DFT results

1. ordered ScSe<sub>0.75</sub>S<sub>0.25</sub> (Cmmm, #65): DFT-r2SCAN unit cell volume 315.7 Å³, number of atoms in the cell 16, volume per atom 19.73 Å³
2. Li<sub>5</sub>Br<sub>4</sub>F (R-3m, #166): AM05 unit cell volume (hexagonal axes, Z = 3) 537.7 Å³, volume per atom 17.92 Å³
3. Hg6S2Se3Te (P3m1): DFT (LDA) unit cell volume (12 atoms) 331.0 Å³
4. ordered MgS<sub>0.5</sub>Se<sub>0.5</sub> (P-4m2, #115): PBE+D3 unit cell volume (4 atoms) 96.62 Å³
5. Au<sub>3</sub>Mg (Pm-3m, #221): PET-OMat-S (machine-learned potential) unit cell volume 71.12 Å³, number of formula units Z 1
6. L10 PtPd: TPSS unit cell volume 30.14 Å³, number of formula units Z 1, volume per atom 15.07 Å³
7. MgSO4 (I-4): MS2 unit cell volume 204.6 Å³, number of formula units Z 2
8. BaInGeF (P4/nmm): r²SCAN+rVV10 unit cell volume 189.4 Å³, number of formula units Z 2
9. Fe10CoPd (C2/m): DFT-r2SCAN unit cell volume 289.5 Å³, number of formula units Z 2
10. LaPd<sub>2</sub>Al<sub>3</sub> (P6/mmm, #191): DFT-PBEsol unit cell volume 109.3 Å³, number of formula units Z 1
11. CdBe<sub>3</sub>Te<sub>4</sub> (Cm, #8): DFT-PBEsol unit cell volume (16 atoms) 399.1 Å³
12. TiIrCo<sub>4</sub> (F-43m, #216): SevenNet-0 (machine-learned potential) unit cell volume 291.3 Å³, number of atoms in the cell 24
13. K<sub>2</sub>SnO<sub>2</sub> (P-1, #2): r²SCAN+rVV10 unit cell volume (Z = 4) 424.0 Å³, volume per atom 21.20 Å³
14. GaSb-I: PET-OMat-S (machine-learned potential) unit cell volume (8 atoms) 240.1 Å³
15. Ru<sub>2</sub>Br<sub>5</sub>Cl<sub>13</sub> (P1, #1): r²SCAN+rVV10 unit cell volume 643.6 Å³, number of formula units Z 1
16. Gd<sub>2</sub>Zr<sub>2</sub>O<sub>7</sub> (Fd-3m, #227): r²SCANh unit cell volume (88 atoms) 1177 Å³